First-principles data

Formula; Space group; Functional; Total spin moment [μB/formula unit]
MnIr3; Cmmm; DFT-r2SCAN; 0.00